- TmN in Fm-3m: GGA-PBE volume of the conventional unit cell (Z = 4) 111.3 Å³, volume per atom 13.91 Å³
- MgCrAlO4 in Imma, orthorhombic: r²SCAN volume of the unit cell (28 atoms) 274.9 Å³
- Ta2TiVN4 in P4mm, tetragonal: GGA-PBEsol unit cell volume 78.40 Å³, number of formula units Z 1
- Ba5Mg6 in P-6m2: GGA-PBEsol conventional cell volume 419.4 Å³, number of formula units Z 1
- ZnInAsTe in R3m: MACE-MPA-0+D3(BJ) (machine-learned potential) unit cell volume (hexagonal axes) 342.6 Å³, number of formula units Z 3
- LaBiFe2O6 in R32: SevenNet-0 (machine-learned potential) volume of the unit cell (hexagonal axes) 373.4 Å³, number of atoms in the cell 30
- ordered NaIn0.5Ga0.5Te2 in I-42m, tetragonal: r²SCAN unit-cell volume (16 atoms) 578.0 Å³
- Ni3TiTe5 in P63/mmc, hexagonal: r²SCAN+rVV10 conventional cell volume (18 atoms) 421.4 Å³, volume per atom 23.41 Å³
- Ba2ScAg3Bi4 in P-4m2: r²SCAN+rVV10 unit cell volume (Z = 1) 296.2 Å³
- MgGePN in I212121: DFT-LDA unit cell volume (16 atoms) 251.0 Å³, volume per atom 15.69 Å³
- α-magnesium orthogermanate: r²SCAN+rVV10 unit cell volume 301.8 Å³, number of formula units Z 4, volume per atom 10.78 Å³
- NiNb2O6 (nickel(II) niobate) in P-1, triclinic: r²SCAN+U unit cell volume 335.1 Å³, number of atoms in the cell 27
- Li5PS in P4/mmm, tetragonal: SOGGA unit cell volume (Z = 1) 96.11 Å³
- Li5Ge in R32, rhombohedral: HSE conventional cell volume (hexagonal axes) 285.5 Å³, number of atoms in the cell 18, volume per atom 15.86 Å³
- Na2PtSi2 in P-3m1, trigonal: PET-MAD-S 1.6 (machine-learned potential) cell volume V (Z = 1) 144.2 Å³, volume per atom 28.84 Å³
- Zr3O in P6222, hexagonal: revTPSS volume of the conventional unit cell (Z = 3) 212.9 Å³, volume per atom 17.74 Å³